Calculated properties

formula	symmetry	method	volume of the conventional unit cell [Å³]	number of formula units Z
orthorhombic SnGe	Amm2	PET-OMAD-S (machine-learned potential)	363.2	8